r²SCAN+U+rVV10 run on RbCaMnI5 (C2/c, monoclinic) finished: cell volume per atom = 43.5 Å3/atom
r²SCAN run on SrPtIn2 (Cmcm) finished: ωp = 4.3 eV, rms Fermi velocity = 0.65 ×10⁶ m/s, logarithmic average phonon frequency ω_log = 9.6 meV, coupling-weighted RMS phonon energy = 11 meV, λ⟨(ħω)²⟩ = 43 meV², phonon energy at which the cumulative electron-phonon coupling λ(ω) reaches half its total = 10 meV
r²SCAN run on Zr3Ti3CoAs2 (P-62m, hexagonal) finished: elastic stiffness C11 = 235 GPa, elastic stiffness C12 = 89.0 GPa, elastic stiffness C13 = 111 GPa, elastic stiffness C33 = 195 GPa, elastic stiffness C44 = 106 GPa
r²SCAN run on HfPt2Ag (P4/mmm, tetragonal) finished: plasma energy = 5.09 eV, RMS Fermi velocity = 8.19 ×10⁵ m/s, ρ0λ product = 15.8 ×10⁻¹⁶ Ω m², smallest principal plasma frequency = 3.76 eV, ωp,max = 5.64 eV, ρλ along the most favorable axis = 12.8 ×10⁻¹⁶ Ω m²